{"compound": "monoclinic Nb2Te2S", "space_group": "P21/m", "method": "DFT-r2SCAN", "bulk modulus K [GPa]": 65}